{"compound": "Zn₆Pd₄Sr", "space_group": "P6̄m2", "method": "DFT (r2SCAN)", "volume per atom [A^3/atom]": 17.0}
{"compound": "AlInScN₃", "space_group": "P3m1", "method": "hybrid DFT (HSE06)", "calculated lowest direct bandgap [eV]": 3.527}